{"compound": "Dy2Sn2O7", "space_group": "Fd-3m", "method": "r2SCAN", "electron mass in the lightest direction [mₑ]": 0.36, "electron mass in the heaviest direction [mₑ]": 0.36, "density-of-states mass of the electrons [mₑ]": 0.35, "electrons' distance to the next band at their edge [eV]": 1.80, "electrons' least distance to the next band, among the states near their edge [eV]": 1.68, "distance from the electrons' edge to the other spin's [eV]": 0.00}
{"compound": "CuPdRbS5", "space_group": "P21/m, No. 11", "method": "r2SCAN+rVV10", "electron mass in the lightest direction [mₑ]": 1.68, "electron mass in the heaviest direction [mₑ]": 2.79, "density-of-states mass of the electrons [mₑ]": 4.88, "electrons' distance to the next band at their edge [eV]": 0.04, "electrons' least distance to the next band, among the states near their edge [eV]": 0.00, "distance from the electrons' edge to the other spin's [eV]": 0.00}